Simulation summary

monoclinic Cs2SiTeS2 (C2/m) by r2SCAN+rVV10 => n-type DOS effective mass 2.7 mₑ, Nc at 300 K 1.1e+20 per cm³, gap to the next-higher conduction band 0.33 eV, mh* 1.5 mₑ, density of states effective mass of holes 2.2 mₑ, effective density of states at the valence band edge at 300 K 8e+19 per cm³
rhombohedral CsNa2Cu3P2 (cesium sodium copper phosphide) (R-3m) by DFT-r2SCAN => n-type DOS effective mass 0.22 mₑ, Nc at 300 K 2.7e+18 per cm³, gap to the next-higher conduction band 1.27 eV, mh* 0.47 mₑ, density of states effective mass of holes 0.96 mₑ, effective density of states at the valence band edge at 300 K 2.4e+19 per cm³
triclinic NpTlH2Cl8 (P-1) by r2SCAN+rVV10 => n-type DOS effective mass 11 mₑ, Nc at 300 K 8.8e+20 per cm³, spacing of the two lowest conduction bands in the spin channel of the CBM 0.01 eV, density of states effective mass of holes 16 mₑ, effective density of states at the valence band edge at 300 K 1.6e+21 per cm³, energy separation to the next valence band of the same spin 0.28 eV
tetragonal Ag2LiPSe4 (I-4) by DFT-r2SCAN => n-type DOS effective mass 0.23 mₑ, Nc at 300 K 2.7e+18 per cm³, gap to the next-higher conduction band 0.94 eV, mh* 1.1 mₑ, density of states effective mass of holes 2.6 mₑ, effective density of states at the valence band edge at 300 K 1.1e+20 per cm³
KHgInCl6 (P-31c) by r2SCAN+rVV10 => n-type DOS effective mass 0.63 mₑ, Nc at 300 K 1.3e+19 per cm³, gap to the next-higher conduction band 0.24 eV, mh* 10 mₑ, density of states effective mass of holes 20 mₑ, effective density of states at the valence band edge at 300 K 2.3e+21 per cm³
tetragonal CrTiWO6 (chromium titanium tungsten oxide) (P4_2nm) by r2SCAN+U => n-type DOS effective mass 1.9 mₑ, Nc at 300 K 6.7e+19 per cm³, spacing of the two lowest conduction bands in the spin channel of the CBM 0.43 eV, energy separation to the opposite-spin conduction band minimum 0.48 eV, mh* 3.3 mₑ, density of states effective mass of holes 11 mₑ
C4H14N12O2 (P21/c) by r2SCAN+rVV10 => n-type DOS effective mass 6.0 mₑ, Nc at 300 K 3.7e+20 per cm³, gap to the next-higher conduction band 0.00 eV, mh* 7.5 mₑ, density of states effective mass of holes 9.6 mₑ, effective density of states at the valence band edge at 300 K 7.5e+20 per cm³
FeC6O2N6H8 (C2/m) by r2SCAN+rVV10 => n-type DOS effective mass 12 mₑ, Nc at 300 K 1.1e+21 per cm³, spacing of the two lowest conduction bands in the spin channel of the CBM 0.31 eV, density of states effective mass of holes 24 mₑ, effective density of states at the valence band edge at 300 K 2.9e+21 per cm³, energy separation to the next valence band of the same spin 1.52 eV